Calculated properties

## CHN5O3 in Cc, -0.8% uniaxial strain along [001]
HSE06+D3 results
first-shell O bond distance (max.): 1.218 Å